Simulation summary

LaPtGe2 (P21/m), neutral Ge vacancy defect (4-fold site), 32-atom cell, from the pure elements | HSE06 (remark: doubtful: it includes the strain energy of another functional's geometry) | E_f 1.64 eV
VPt3 (Pm-3m), at 600 K | r2SCAN | median MFP of heat-carrying phonons 5.6 nm | median phonon group velocity (heat-carrying modes) 2.0 km s⁻¹ | thermal-conductivity-weighted median phonon lifetime 3.1 ps
Lu4S4TeSe (C2/m), on the lattice of Y4S4TeSe | HSE06 | lowest q = 0 optical phonon frequency ν_opt (minus sign if imaginary) 26.94 cm-1
CsCo2Cl6 (C2/m) | r²SCAN+U+rVV10 | average QTAIM atomic volume of Cs 36.1 Å³ | average QTAIM atomic volume of Co 10.5 Å³ | average QTAIM atomic volume of Cl 28.1 Å³